Crystal & Symmetry & Method & Result \\
\hline
Hf3Mn2Ni & P4/mmm & r2SCAN & bare conduction-electron plasma energy E$_p$ 3.66 eV; lowest plasmon energy ħω_pl 16.35 eV; solar absorptivity of the opaque material 44 %; VLT (10 nm film) 25 %; width of the energy range where the principal components of Re ε differ in sign 0.00 eV; average interband contribution to Im(ε) in the 800–2500 nm range 36 \\
Mg$_2$RuAl & P4mm & r2SCAN & bare conduction-electron plasma energy E$_p$ 4.71 eV; lowest principal unscreened plasma frequency 4.55 eV; lowest plasmon energy ħω_pl 16.35 eV; localised surface plasmon Q factor (−ε$_1$/ε$_2$) for 633 nm light 0.04; solar absorptivity of the opaque material 46 %; VLT (10 nm film) 25 % \\
Ca2CuAu3Zn4 & P-4m2 & r2SCAN & bare conduction-electron plasma energy E$_p$ 5.48 eV; lowest principal unscreened plasma frequency 4.46 eV; lowest plasmon energy ħω_pl 8.56 eV; localised surface plasmon Q factor (−ε$_1$/ε$_2$) for 633 nm light 1.7; solar absorptivity of the opaque material 22 %; VLT (10 nm film) 34 % \\
La$_4$PtAl$_{12}$ & Im$\bar{3}$m & r2SCAN & bare conduction-electron plasma energy E$_p$ 2.98 eV; lowest plasmon energy ħω_pl 14.20 eV; localised surface plasmon Q factor (−ε$_1$/ε$_2$) for 633 nm light 0.11; solar absorptivity of the opaque material 38 %; VLT (10 nm film) 17 %; average interband contribution to Im(ε) in the 800–2500 nm range 43 \\
Ba$_5$In$_4$ & C2/m & r2SCAN & bare conduction-electron plasma energy E$_p$ 2.01 eV; lowest principal unscreened plasma frequency 1.79 eV; lowest plasmon energy ħω_pl 8.64 eV; localised surface plasmon Q factor (−ε$_1$/ε$_2$) for 633 nm light 0.04; solar absorptivity of the opaque material 49 %; VLT (10 nm film) 34 % \\
BaIn & I4/mmm & r2SCAN & bare conduction-electron plasma energy E$_p$ 2.77 eV; lowest principal unscreened plasma frequency 2.01 eV; lowest plasmon energy ħω_pl 9.42 eV; localised surface plasmon Q factor (−ε$_1$/ε$_2$) for 633 nm light 0.36; solar absorptivity of the opaque material 47 %; VLT (10 nm film) 39 % \\
Y$_3$Si$_5$ & Fdd2 & r2SCAN & bare conduction-electron plasma energy E$_p$ 2.55 eV; lowest principal unscreened plasma frequency 2.20 eV; lowest plasmon energy ħω_pl 16.01 eV; solar absorptivity of the opaque material 46 %; VLT (10 nm film) 21 %; width of the energy range where the principal components of Re ε differ in sign 0.00 eV \\
Mg$_6$ZnSn & Amm2 & r2SCAN & bare conduction-electron plasma energy E$_p$ 6.03 eV; lowest principal unscreened plasma frequency 5.92 eV; lowest plasmon energy ħω_pl 11.84 eV; localised surface plasmon Q factor (−ε$_1$/ε$_2$) for 633 nm light 1.7; solar absorptivity of the opaque material 16 %; VLT (10 nm film) 16 % \\
LaScIn2 & Fm-3m & r2SCAN & bare conduction-electron plasma energy E$_p$ 3.70 eV; lowest plasmon energy ħω_pl 12.11 eV; localised surface plasmon Q factor (−ε$_1$/ε$_2$) for 633 nm light 0.21; solar absorptivity of the opaque material 40 %; VLT (10 nm film) 22 %; average interband contribution to Im(ε) in the 800–2500 nm range 36 \\
Sr$_2$CdZn$_4$Sn$_3$ & P$\bar{4}$m2 & r2SCAN & bare conduction-electron plasma energy E$_p$ 4.20 eV; lowest principal unscreened plasma frequency 1.95 eV; lowest plasmon energy ħω_pl 11.64 eV; solar absorptivity of the opaque material 44 %; VLT (10 nm film) 18 %; width of the energy range where the principal components of Re ε differ in sign 0.41 eV \\
La2Pd3CuGa4 & P-4m2 & r2SCAN & bare conduction-electron plasma energy E$_p$ 4.51 eV; lowest principal unscreened plasma frequency 3.32 eV; lowest plasmon energy ħω_pl 12.62 eV; localised surface plasmon Q factor (−ε$_1$/ε$_2$) for 633 nm light 0.76; solar absorptivity of the opaque material 34 %; VLT (10 nm film) 36 % \\
La2Pt4CuAs3 & P-4m2 & r2SCAN & bare conduction-electron plasma energy E$_p$ 3.49 eV; lowest principal unscreened plasma frequency 2.07 eV; lowest plasmon energy ħω_pl 13.55 eV; solar absorptivity of the opaque material 50 %; VLT (10 nm film) 29 %; width of the energy range where the principal components of Re ε differ in sign 0.00 eV \\
BaCa2LaAu4 & R-3m & r2SCAN & bare conduction-electron plasma energy E$_p$ 4.03 eV; lowest principal unscreened plasma frequency 2.83 eV; lowest plasmon energy ħω_pl 2.63 eV; photon-energy span of the clear window above the plasmon 0.00 eV; localised surface plasmon Q factor (−ε$_1$/ε$_2$) for 633 nm light 1.2; solar absorptivity of the opaque material 40 % \\
Ba$_3$Zn$_2$Ge$_2$ & C2/m & r2SCAN & bare conduction-electron plasma energy E$_p$ 2.01 eV; lowest principal unscreened plasma frequency 1.49 eV; lowest plasmon energy ħω_pl 9.93 eV; solar absorptivity of the opaque material 56 %; VLT (10 nm film) 34 %; width of the energy range where the principal components of Re ε differ in sign 0.00 eV \\
Ca$_2$AuGa$_7$ & P$\bar{4}$m2 & r2SCAN & bare conduction-electron plasma energy E$_p$ 5.00 eV; lowest principal unscreened plasma frequency 2.48 eV; lowest plasmon energy ħω_pl 13.30 eV; solar absorptivity of the opaque material 37 %; VLT (10 nm film) 15 %; width of the energy range where the principal components of Re ε differ in sign 0.00 eV \\
Ba2Zn4GaAl3 & P-4m2 & r2SCAN & bare conduction-electron plasma energy E$_p$ 5.24 eV; lowest principal unscreened plasma frequency 4.53 eV; lowest plasmon energy ħω_pl 11.21 eV; localised surface plasmon Q factor (−ε$_1$/ε$_2$) for 633 nm light 0.21; solar absorptivity of the opaque material 39 %; VLT (10 nm film) 26 % \\
Ti$_3$Rh$_4$Ga & Pmma & r2SCAN & bare conduction-electron plasma energy E$_p$ 3.20 eV; lowest principal unscreened plasma frequency 1.98 eV; lowest plasmon energy ħω_pl 12.34 eV; solar absorptivity of the opaque material 45 %; VLT (10 nm film) 23 %; width of the energy range where the principal components of Re ε differ in sign 0.00 eV \\
3R-tantalum carbosulfide & R$\bar{3}$m & r²SCAN+rVV10 & bare conduction-electron plasma energy E$_p$ 4.21 eV; lowest principal unscreened plasma frequency 1.54 eV; lowest plasmon energy ħω_pl 1.89 eV; photon-energy span of the clear window above the plasmon 0.00 eV; solar absorptivity of the opaque material 51 %; VLT (10 nm film) 59 % \\
Mg$_4$Pt$_{15}$Sn & P4/mmm & r2SCAN & bare conduction-electron plasma energy E$_p$ 4.42 eV; lowest principal unscreened plasma frequency 3.34 eV; lowest plasmon energy ħω_pl 19.65 eV; localised surface plasmon Q factor (−ε$_1$/ε$_2$) for 633 nm light 0.21; solar absorptivity of the opaque material 34 %; VLT (10 nm film) 15 % \\
ordered LaGe$_{0.5}$Si$_{0.5}$ & Cmc2$_1$ & r2SCAN & bare conduction-electron plasma energy E$_p$ 2.95 eV; lowest principal unscreened plasma frequency 2.51 eV; lowest plasmon energy ħω_pl 13.16 eV; solar absorptivity of the opaque material 52 %; VLT (10 nm film) 30 %; width of the energy range where the principal components of Re ε differ in sign 0.00 eV \\
LiPtGa$_2$ & Fm$\bar{3}$m & r2SCAN & bare conduction-electron plasma energy E$_p$ 7.31 eV; lowest plasmon energy ħω_pl 13.92 eV; localised surface plasmon Q factor (−ε$_1$/ε$_2$) for 633 nm light 0.61; solar absorptivity of the opaque material 33 %; VLT (10 nm film) 42 %; average interband contribution to Im(ε) in the 800–2500 nm range 17 \\
CaAu2Ga5 & C2/m & r2SCAN & bare conduction-electron plasma energy E$_p$ 5.48 eV; lowest principal unscreened plasma frequency 5.00 eV; lowest plasmon energy ħω_pl 13.43 eV; localised surface plasmon Q factor (−ε$_1$/ε$_2$) for 633 nm light 0.35; solar absorptivity of the opaque material 31 %; VLT (10 nm film) 14 % \\
PtCuIn4 & P4/mmm & r2SCAN & bare conduction-electron plasma energy E$_p$ 7.39 eV; lowest principal unscreened plasma frequency 7.20 eV; lowest plasmon energy ħω_pl 12.34 eV; localised surface plasmon Q factor (−ε$_1$/ε$_2$) for 633 nm light 0.53; solar absorptivity of the opaque material 25 %; VLT (10 nm film) 24 % \\
Zr$_3$RhAl$_3$Ge$_2$ & P$\bar{6}$2m & r2SCAN & bare conduction-electron plasma energy E$_p$ 2.68 eV; lowest principal unscreened plasma frequency 1.87 eV; lowest plasmon energy ħω_pl 17.31 eV; solar absorptivity of the opaque material 47 %; VLT (10 nm film) 23 %; width of the energy range where the principal components of Re ε differ in sign 0.00 eV \\
B2 RhZn & - & r2SCAN & bare conduction-electron plasma energy E$_p$ 7.29 eV; lowest plasmon energy ħω_pl 19.36 eV; localised surface plasmon Q factor (−ε$_1$/ε$_2$) for 633 nm light 0.07; solar absorptivity of the opaque material 35 %; VLT (10 nm film) 33 %; average interband contribution to Im(ε) in the 800–2500 nm range 12 \\
MgIr$_2$Sn & P4/mmm & r2SCAN & bare conduction-electron plasma energy E$_p$ 4.29 eV; lowest principal unscreened plasma frequency 3.82 eV; lowest plasmon energy ħω_pl 17.79 eV; solar absorptivity of the opaque material 45 %; VLT (10 nm film) 28 %; width of the energy range where the principal components of Re ε differ in sign 0.00 eV \\
YSc$_2$Ag$_6$ & C2/m & r2SCAN & bare conduction-electron plasma energy E$_p$ 3.09 eV; lowest plasmon energy ħω_pl 10.59 eV; localised surface plasmon Q factor (−ε$_1$/ε$_2$) for 633 nm light 0.05; solar absorptivity of the opaque material 45 %; VLT (10 nm film) 29 %; width of the energy range where the principal components of Re ε differ in sign 0.00 eV \\
WMoNiP$_3$ & C2/m & r2SCAN & bare conduction-electron plasma energy E$_p$ 2.65 eV; lowest principal unscreened plasma frequency 2.28 eV; lowest plasmon energy ħω_pl 22.91 eV; solar absorptivity of the opaque material 46 %; VLT (10 nm film) 21 %; width of the energy range where the principal components of Re ε differ in sign 0.00 eV \\
tricopper silicide & Fm$\bar{3}$m & r2SCAN & bare conduction-electron plasma energy E$_p$ 7.90 eV; lowest plasmon energy ħω_pl 1.72 eV; photon-energy span of the clear window above the plasmon 0.00 eV; solar absorptivity of the opaque material 33 %; VLT (10 nm film) 26 %; average interband contribution to Im(ε) in the 800–2500 nm range 2.4 \\
MgAg$_3$Al$_2$ & P4/mmm & r2SCAN & bare conduction-electron plasma energy E$_p$ 6.82 eV; lowest principal unscreened plasma frequency 6.25 eV; lowest plasmon energy ħω_pl 11.83 eV; localised surface plasmon Q factor (−ε$_1$/ε$_2$) for 633 nm light 0.63; solar absorptivity of the opaque material 26 %; VLT (10 nm film) 16 % \\
ZrNi$_4$Al$_3$ & R$\bar{3}$m & r2SCAN & bare conduction-electron plasma energy E$_p$ 4.66 eV; lowest principal unscreened plasma frequency 4.31 eV; lowest plasmon energy ħω_pl 17.17 eV; localised surface plasmon Q factor (−ε$_1$/ε$_2$) for 633 nm light 0.18; solar absorptivity of the opaque material 38 %; VLT (10 nm film) 32 % \\
HfZr$_2$Zn & P4/mmm & r2SCAN & bare conduction-electron plasma energy E$_p$ 4.22 eV; lowest principal unscreened plasma frequency 3.23 eV; lowest plasmon energy ħω_pl 16.20 eV; localised surface plasmon Q factor (−ε$_1$/ε$_2$) for 633 nm light 0.34; solar absorptivity of the opaque material 41 %; VLT (10 nm film) 26 % \\